Calculated properties

[GGA-PBEsol] Co₂AuCu₂In (#156), at 4 GPa: lattice constant a = 4.173 Å, lattice parameter c = 5.193 Å, D_calc = 11.80 g/cm³, average nearest-neighbour interatomic distance = 2.527 Å, shortest Co–X distance (X in the first shell) = 2.521 Å, longest Co bond length in the first coordination shell = 2.945 Å
[band alignment in G0W0 (on r²SCAN's bands)] Bi₃InO₆ (#206), (100) surface plane: ionisation energy of the most stable surface (G₀W₀) = 4.96 eV, surface EA (G0W0) = 1.39 eV
[r2SCAN meta-GGA] Zr₃Ir₂Zn (#123): bare Drude plasma energy = 4.90 eV, minimum Drude plasma frequency over polarization directions = 3.39 eV, lowest plasmon energy ħω_pl = 15.30 eV, plasmonic quality factor −ε1/ε2 at 633 nm = 0.24, fraction of incident sunlight absorbed by an opaque specimen = 39 %, daylight transmittance of a 10 nm film = 26 %
[r²SCAN+rVV10] SrCaSb (#139), at 8 GPa: volume per atom = 29.0 A^3/atom